DFT results

* MgFe2O4 (Cmcm): r2SCAN+U elastic stiffness constant C11 396 GPa, elastic stiffness constant C12 89.4 GPa, elastic stiffness constant C13 91.4 GPa, elastic stiffness constant C22 359 GPa, elastic stiffness constant C23 139 GPa, elastic stiffness constant C33 322 GPa
* FeTiO3 (P1): r2SCAN+U elastic stiffness constant C44 55.7 GPa, elastic stiffness constant C55 52.4 GPa, elastic stiffness constant C66 76.7 GPa, elastic stiffness constant C14 7.6 GPa, elastic stiffness constant C15 -9.7 GPa, elastic stiffness constant C16 7.7 GPa